In2Se (Pnnm)
functional: r2SCAN+rVV10
remark: has imaginary modes
most imaginary phonon frequency: -29 cm-1
highest phonon frequency: 157 cm-1